At the r2SCAN level, zinc ultraphosphate (P2₁/c, monoclinic) shows a mean Bader effective charge Q_B of Zn of 1.54 e, a mean Bader effective charge Q_B of P of 3.88 e and a mean Bader effective charge Q_B of O of -1.55 e.